DFT results

Calculations on Sc2IrCoGa4 [Amm2] (+2% biaxial strain in the (001) plane) with r²SCAN yield a maximum distance from Ir to its first-shell neighbors of 2.893 Å and an ε_⊥ (normal to the (001) plane) of -1.647 %.